Q: What does r2SCAN+U+rVV10 give for NH4Fe(SO4)2·2H2O (P1)?
A: The CBM effective mass is 30.00 mₑ.

Q: What does HSE06+D3 give for Al1 Br12 In3 (C2)?
A: The calculated band gap is 3.92 eV.